Calculated properties

Cu3PSe2S2 (Pmn21, orthorhombic) was studied in r2SCAN meta-GGA, where its phononic thermal conductivity κ_ph parallel to the crystallographic a axis at 300 K from the BTE at the r2SCAN level equals 2.63 W/(m K), its phonon thermal conductivity along b at 300 K from r²SCAN Boltzmann transport calculations equals 2.20 W/(m K), its c-axis κ_lat at 300 K from first-principles Boltzmann transport (r²SCAN) equals 3.01 W/(m K), its phonon mean free path at 50% cumulative lattice thermal conductivity at 300 K (BTE, r2SCAN) equals 104.1 nm, its r2SCAN-BTE orientationally averaged lattice thermal conductivity at 300 K in the isotopically pure limit equals 2.63 W/(m K) and its r2SCAN BTE 4ph share of heat-carrying phonon scattering at T = 300 K equals 10.8 %.
Ca2ZrO4 (Pbam) was studied in r2SCAN meta-GGA, where its phononic thermal conductivity κ_ph parallel to the crystallographic a axis at 300 K from the BTE at the r2SCAN level equals 6.79 W/(m K), its phonon thermal conductivity along b at 300 K from r²SCAN Boltzmann transport calculations equals 6.38 W/(m K), its c-axis κ_lat at 300 K from first-principles Boltzmann transport (r²SCAN) equals 13.33 W/(m K), its phonon mean free path at 50% cumulative lattice thermal conductivity at 300 K (BTE, r2SCAN) equals 25.4 nm, its r2SCAN-BTE orientationally averaged lattice thermal conductivity at 300 K in the isotopically pure limit equals 8.94 W/(m K) and its r2SCAN BTE 4ph share of heat-carrying phonon scattering at T = 300 K equals 6.2 %.